* Bi9I2 (P2_1/m): r2SCAN+rVV10 N(EF) with SOC 0.28 per eV per atom
* SrCaSeS (R3m): r2SCAN+rVV10 single-crystal elastic constant C11 98.8 GPa, single-crystal elastic constant C12 27.7 GPa, single-crystal elastic constant C13 35.1 GPa, single-crystal elastic constant C33 92.7 GPa, single-crystal elastic constant C44 44.6 GPa, single-crystal elastic constant C14 10.9 GPa
* Pd2ZrGe (Cmcm): r2SCAN meta-GGA ε2 at 0.5 eV excluding the intraband (Drude) term 34, ε2 at 0.75 eV excluding the intraband (Drude) term 23, ε2 at 1 eV excluding the intraband (Drude) term 18, ε2 at 1.25 eV excluding the intraband (Drude) term 26, ε2 at 1.5 eV excluding the intraband (Drude) term 26, ε2 at 2 eV excluding the intraband (Drude) term 22
* Gd4Ni3Bi8 (P-42m): r2SCAN meta-GGA maximum on-site magnetic moment 7.11 Bohr magnetons, μ0M 0.00 T, magnitude of the spin polarisation P at the Fermi energy 0.00 %, energy change from FM to the most stable non-FM ordering -14 meV per magnetic atom
* LaCuZnAs2 (P3m1): r2SCAN meta-GGA ε∞ 17.1, ionic contribution to the dielectric constant 9.79, n 4.14, double refraction 0.118, normal-incidence reflectivity from ε∞ 0.373, clamped-ion polarisability 21.3 Å³ per formula unit
* ZnCoSi2O6 (C2/c), at 300 K: r2SCAN+U phonon thermal conductivity along the a axis 4.4 W/m·K, b-axis lattice thermal conductivity 4.7 W/m·K, lattice thermal conductivity along the c axis 7.8 W/m·K
* (2 0 -3)-oriented PtSi3P2 surface (P1), terminated by 0.5 Si (out of PtSi2P) over SiP: r2SCAN meta-GGA work function 4.75 eV
* cubic YB12(110)/cubic CuI(110) interface: r2SCAN+rVV10 shortest distance across the interface 2.03 Å, interfacial dipole shift 0.619 eV
* Cu2TcI6 (R-3): HSE06 hybrid DFT computed band gap Eg 1.15 eV
* CaLaCuSe3 (Pnma): r2SCAN+rVV10 volume per atom 23.7 Å^3/atom
* RbCrMo2O8 (P-3m1): r2SCAN+U electric field gradient Vzz at Rb -4.44 ×10²¹ V/m², EFG asymmetry parameter η at the Rb site 0.00, Rb NQCC (absolute value) 14.3 MHz, maximum rubidium nuclear quadrupole resonance (NQR) frequency 7.17 MHz, electric field gradient Vzz at Cr -0.24 ×10²¹ V/m², EFG asymmetry parameter η at the Cr site 0.24
* ordered Hg0.25Cd0.75Te (I-42m): DFT (PBEsol) volume per atom 34.2 Å^3/atom
* (1 0 0)-oriented K2PtH4 surface (P4_2/mnm), 11.1 Å thick layer: r2SCAN meta-GGA surface ionisation energy 4.93 eV
* AgMnZnAsTe4 (I-4): r2SCAN meta-GGA reciprocal of the direction-averaged inverse hole effective mass 0.629 m_0, largest single-site spin moment (m_max) 4.336 Bohr magnetons
* MgV4O10 (P-1): r2SCAN+U computed smallest direct gap 1.37 eV
* Mn2PdGe (P4/mmm): r2SCAN meta-GGA magnetization M 2.03 μB/atom